First-principles data

| compound | space group | functional | remark | result |
|---|---|---|---|---|
| Ag2HgSiO4 | Fmm2 | r2SCAN+SOC | The undoped crystal's own electrons and holes change the coefficient by 10 μV/K or more up to 10²⁰ per cm³ at 300 K, up to 10²¹ at 600 K and up to 10²¹ at 900 K, and the second set's often at heavier doping and lower temperature too. Those values, of which some even have their sign reversed, hang on the gap, and on giving electrons and holes the same relaxation time. r2SCAN usually makes a gap too narrow. HSE06 gives these bands a gap of 1.09 eV | undoped Seebeck coefficient (300 K) -88 μV/K; undoped Seebeck coefficient (600 K) -85 μV/K; undoped Seebeck coefficient (900 K) -90 μV/K |
| K on CdSe(0001) | - | r2SCAN with HSE06 band edges | this method failed a lab check: a barrier's change between two contacts on one III–V crystal; this method failed a lab check: a barrier's change between two nitrides or other such compounds on Si or Ge | electron barrier 0.146 eV; hole barrier 1.27 eV |